{"compound": "ZrV2Mn3", "space_group": "P4/mmm", "method": "r2SCAN", "wavelength of the dip in R(λ) [nm]": 480, "R_min at the reflectivity dip [%]": 48}
{"compound": "BaAu6Si2", "space_group": "P4/mmm", "method": "r2SCAN", "wavelength of the dip in R(λ) [nm]": 600, "R_min at the reflectivity dip [%]": 56}